Simulation summary

Q: What does r2SCAN meta-GGA give for tetragonal Mg<sub>6</sub>AuGa (space group No. 139)?
A: The cell volume V is 319.9 Å³ and the number of atoms in the cell is 16.

Q: What does r2SCAN meta-GGA give for trigonal BaRuFeO<sub>6</sub> (space group No. 149) (remark: doubtful)?
A: The cell volume V (Z = 1) is 127.9 Å³.

Task: estimate the r2SCAN meta-GGA result for B1 lithium chloride.
Answer: cell volume V (8 atoms) 132.0 Å³

Q: What does PET-OMAD-S (machine-learned potential) give for monoclinic Ga<sub>3</sub>BN<sub>4</sub> (space group No. 8)?
A: The cell volume V is 158.5 Å³ and the number of atoms in the cell is 16.

Q: What does DFT (PBEsol) give for hexagonal La<sub>2</sub>Cu<sub>6</sub>P<sub>3</sub> (space group No. 189)?
A: The cell volume V (11 atoms) is 174.6 Å³.

Q: What does BLYP give for monoclinic TeCl<sub>4</sub> (tellurium tetrachloride) (space group No. 15) (remark: it relaxed far from the starting structure)?
A: The cell volume V is 10380 Å³ and the number of atoms in the cell is 80.

Task: estimate the HSE06 hybrid DFT result for tetragonal Li<sub>2</sub>BaTiO<sub>4</sub> (space group No. 121).
Answer: cell volume V 211.6 Å³ and number of atoms in the cell 16

Task: estimate the DFT (PBEsol) result for orthorhombic NbZr<sub>3</sub>O<sub>8</sub> (space group No. 47).
Answer: cell volume V (12 atoms) 127.7 Å³

Task: estimate the vdW-DF3-opt2 result for hexagonal BaPdP (space group No. 194).
Answer: cell volume V (Z = 2) 144.9 Å³

Q: What does BEEF-vdW give for monoclinic CaHOAt (space group No. 12)?
A: The cell volume V (Z = 4) is 383.4 Å³ and the volume per atom is 23.96 Å³.

Q: What does r2SCAN+rVV10 give for tetragonal CdIn<sub>2</sub>Se<sub>4</sub> (cadmium indium selenide) (space group No. 121)?
A: The cell volume V (14 atoms) is 397.2 Å³.

Q: What does DFT (PBEsol) give for chalcopyrite-type zinc tin phosphide?
A: The cell volume V (Z = 4) is 356.4 Å³.

Task: estimate the DFT (PBEsol) result for TiAu4Zn3 (space group I4/mmm).
Answer: cell volume V (32 atoms) 503.0 Å³ and volume per atom 15.72 Å³

Q: What does SevenNet-l3i5 (machine-learned potential) give for CuAu-ordered Ga2SbAs (space group P-4m2)?
A: The cell volume V is 106.4 Å³ and the number of formula units Z is 1.

Task: estimate the DFT (PBEsol) result for rhombohedral GaAl<sub>6</sub>P<sub>4</sub>As<sub>3</sub> (space group No. 160).
Answer: cell volume V (hexagonal axes, Z = 3) 899.0 Å³ and volume per atom 21.40 Å³

Q: What does DFT (PBEsol) give for hexagonal HfTi<sub>3</sub>AlN<sub>3</sub> (space group No. 187)?
A: The cell volume V is 187.1 Å³ and the number of formula units Z is 2.

Q: What does HSE06 hybrid DFT give for YZnSn2 (space group P4/nmm)?
A: The cell volume V (Z = 2) is 186.0 Å³.

Task: estimate the DFT (PBEsol) result for Pb2HgSnSe4 (space group P2/m).
Answer: cell volume V 210.9 Å³ and number of formula units Z 1

Q: What does DFT (PBEsol) give for orthorhombic WAlS<sub>4</sub> (space group No. 65)?
A: The cell volume V is 223.1 Å³ and the number of atoms in the cell is 12.

Task: estimate the SevenNet-0 (machine-learned potential) result for hexagonal Ti<sub>2</sub>Co<sub>3</sub>Ge (space group No. 194).
Answer: cell volume V 154.5 Å³, number of atoms in the cell 12 and volume per atom 12.88 Å³

Task: estimate the MACE-MPA-0 (machine-learned potential) result for Nb3TaTi4 (space group P4/mmm) (remark: doubtful: it relaxed to a cell whose proportions differ from the given one's by over 8%).
Answer: cell volume V 140.9 Å³, number of atoms in the cell 8 and volume per atom 17.62 Å³

Q: What does r2SCAN+rVV10 give for orthorhombic AgSbSe (space group No. 62)?
A: The cell volume V (12 atoms) is 346.6 Å³.

Task: estimate the r2SCAN meta-GGA result for triclinic NaMnF<sub>3</sub> (sodium manganese trifluoride) (space group No. 1).
Answer: cell volume V 525.6 Å³ and number of formula units Z 8

Q: What does r2SCAN meta-GGA give for hexagonal ThAl<sub>2</sub> (space group No. 191)?
A: The cell volume V (Z = 1) is 70.23 Å³.